DFT results

[r2SCAN shifted to the HSE06 gap + SOC] Cs2TlScF6 [Fm-3m, #225]: E_onset (direct absorption, α = 10/μm) = 6.06 eV, optical absorption coefficient for vertical transitions at a wavelength of 589 nm = 0.00 per μm, theoretical maximum power conversion efficiency of a 0.5 μm thick solar cell from direct absorption = 0.0 %
[r2SCAN shifted to the HSE06 gap + SOC] KSrIrH6 [F-43m, #216]: E_onset (direct absorption, α = 10/μm) = 5.51 eV, optical absorption coefficient for vertical transitions at a wavelength of 589 nm = 0.00 per μm, theoretical maximum power conversion efficiency of a 0.5 μm thick solar cell from direct absorption = 0.0 %
[r2SCAN+rVV10 shifted to the HSE06 gap] Zr2I5Cl [Amm2]: E_onset (direct absorption, α = 10/μm) = 1.34 eV, theoretical maximum power conversion efficiency of a 0.5 μm thick solar cell from direct absorption = 18.9 %
[r2SCAN+rVV10 shifted to the HSE06 gap] Cs2LiAmCl6 [Fm-3m, #225]: E_onset (direct absorption, α = 10/μm) = 6.68 eV, optical absorption coefficient for vertical transitions at a wavelength of 589 nm = 0.00 per μm, theoretical maximum power conversion efficiency of a 0.5 μm thick solar cell from direct absorption = 2.2 %